Computed values

r2SCAN gives Li5NbO4 (P2/c) a ΔEf of -2.09 eV per atom.
r2SCAN gives Zn2Sc5Te (No. 140) a density of states at the Fermi level with spin-orbit coupling of 0.59 per eV per atom.